Computed values

DFT-PBEsol run on SrAuP in Immm finished: formation energy per atom = -0.88 eV per atom
DFT-r2SCAN run on NiAs-type titanium monoarsenide(10-10), terminated by As over 2 Ti finished: average surface stress (fxx + fyy)/2 (positive in tension) = 0.9 N/m